Simulation summary

With r²SCAN+rVV10, we obtain for Zn2Sn2SbAs3 (C2) a mean on site force constant (Zn) of 99 N/m, a mean on site force constant (Sn) of 160 N/m, a mean on site force constant (Sb) of 148 N/m and a mean on site force constant (As) of 150 N/m.

Calculations on tetragonal Y2Cu2In (#127) with r²SCAN yield a mean on site force constant (Y) of 90 N/m, a mean on site force constant (Cu) of 68 N/m and a mean on site force constant (In) of 63 N/m.

With r²SCAN, we obtain for NaTa3O8 (Ibam) a mean on site force constant (Na) of 31 N/m, a mean on site force constant (Ta) of 503 N/m and a mean on site force constant (O) of 258 N/m.

Calculations on ZrMoGe (Pnma) with r²SCAN yield a mean on site force constant (Zr) of 176 N/m, a mean on site force constant (Mo) of 219 N/m and a mean on site force constant (Ge) of 202 N/m.

With r²SCAN, we obtain for hexagonal NaBeSb (#194) a mean on site force constant (Na) of 23 N/m, a mean on site force constant (Be) of 106 N/m and a mean on site force constant (Sb) of 128 N/m.

With r²SCAN, we obtain for orthorhombic Bi2SiO5 (#36) a mean on site force constant (Bi) of 204 N/m, a mean on site force constant (Si) of 684 N/m and a mean on site force constant (O) of 235 N/m.

Calculations on V3B2 (P4/mbm) with r²SCAN yield a mean on site force constant (V) of 298 N/m and a mean on site force constant (B) of 230 N/m.

With r²SCAN+rVV10, we obtain for hexagonal Dy6FeTe2 (#189) a mean on site force constant (Dy) of 85 N/m, a mean on site force constant (Fe) of 80 N/m and a mean on site force constant (Te) of 90 N/m.